Computed values

## Sr3Ta2VO9 in P-3m1
hybrid DFT (HSE06) results
computed direct band gap: 1.81 eV
computed fundamental gap including spin–orbit effects: 1.51 eV

## C7H3Cl2N in C2/m, monoclinic
r²SCAN+rVV10 results
computed direct band gap: 3.49 eV

## Ag2Al2Te3Se in C2, monoclinic
hybrid DFT (HSE06) results
computed direct band gap: 2.07 eV
computed fundamental gap including spin–orbit effects: 1.91 eV

## RbZnPuTe3 in Cmcm, orthorhombic
hybrid DFT (HSE06) results
computed direct band gap: 1.81 eV

## Li3RuO4 in P2/c, monoclinic
hybrid DFT (HSE06) results
computed direct band gap: 2.84 eV

## Ga2MoO6 in P-1, triclinic
r²SCAN+U results
computed direct band gap: 2.86 eV

## Rb2SeO4 in Pnma, orthorhombic
hybrid DFT (HSE06) results
computed direct band gap: 5.97 eV
computed fundamental gap including spin–orbit effects: 5.97 eV

## Rb2AgCuCl4 in Fddd, orthorhombic
hybrid DFT (HSE06) results
computed direct band gap: 3.62 eV
computed fundamental gap including spin–orbit effects: 3.50 eV

## Hg2CdTeSe2 in Cmc21
GW (G₀W₀@HSE06) results
computed direct band gap: 0.58 eV
Z_VBM: 0.73
quasi-particle pole strength at the conduction band bottom: 0.75

## Er2Zn(SO4)2(TeO3)2 in P-1, triclinic
hybrid DFT (HSE06) results
remark: 4f levels left out
computed direct band gap: 5.96 eV
computed fundamental gap including spin–orbit effects: 5.79 eV
computed smallest same-k valence-to-conduction gap with SOC: 5.91 eV

## MgSc2I6 in C2/m, monoclinic
hybrid DFT (HSE06) results
computed direct band gap: 0.44 eV
computed fundamental gap including spin–orbit effects: 0.42 eV

## C10H10Cl4I2N2O2U in C2/m
hybrid DFT (HSE06) results
computed direct band gap: 3.71 eV
computed fundamental gap including spin–orbit effects: 3.28 eV
computed smallest same-k valence-to-conduction gap with SOC: 3.32 eV